Computed values

Crystal & Symmetry & Case & Functional & Result & expt. \\
\hline
Mg₂PdAl₃ & R3̄m, No. 166 & - & DFT-r2SCAN & L* (CIELAB colour) 85; CIE a* 3; colour coordinate b* -3; chroma (C*ab) 4 & - \\
moganite (silicon(IV) oxide) & C2/c, No. 15 & biaxial ε∥ = +1.6%, (010) plane & DFT-HSE06 & computed bandgap 7.66 eV & unstrained SiO2 (amorphous, fused silica): band gap 9.0 eV (298 K) \\
AgIr₇N₁₆ & P1, No. 1 & - & DFT-r2SCAN & bulk modulus B0 312 GPa & - \\
Sr₂Ag₄Ga₃Sn & P4̄m2, No. 115 & - & DFT-r2SCAN & Sn 5s orbital occupancy per atom 1.5; EF-referenced center of mass of the occupied Sn 5s partial DOS -7.36 eV; Sn 5p orbital occupancy per atom 3.1; EF-referenced center of mass of the occupied Sn 5p partial DOS -2.72 eV & - \\